Compound; Space group; Method; Result
IrSe2; Pnma; r²SCANh; "volume of the conventional unit cell 470.4 Å³; number of atoms in the cell 24; volume per atom 19.60 Å³"
AuAlTe2; I-42d; DFT (LDA); "volume of the conventional unit cell 458.4 Å³; number of formula units Z 4; volume per atom 28.65 Å³"